DFT results

According to DFT-PBEsol, Rh3InPb2 [Cmmm, no. 65] has a volume of the unit cell of 212.5 Å³, a number of formula units Z of 2 and a volume per atom of 17.71 Å³.

At the DFT-r2SCAN level, Tl2PbS2 [P-3m1, no. 164] shows a unit-cell volume (5 atoms) of 149.0 Å³.

According to DFT-PBEsol, La2ScGaO6 [P4/mmm, no. 123] has a unit cell volume of 123.1 Å³ and a number of formula units Z of 1.

At the DFT-r2SCAN level, tetragonal Heusler MnRh2Sb shows a unit-cell volume (Z = 2) of 122.4 Å³.

At the DFT-PBEsol level, YScInN3 [Imm2, no. 44] shows a volume of the conventional unit cell of 152.6 Å³ and a number of atoms in the cell of 12.

According to DFT-r2SCAN, Cs8BaTi2O9 [P-1] has a cell volume of 1013 Å³ and a number of formula units Z of 2.

At the DFT-PBEsol level, KNaTl2O2 [Cm, no. 8] shows a unit-cell volume of 258.1 Å³ and a number of formula units Z of 2.

At the PET-OMat-S (machine-learned potential) level, CuAl2 [Cmcm] shows a volume of the unit cell of 174.2 Å³ and a number of formula units Z of 4.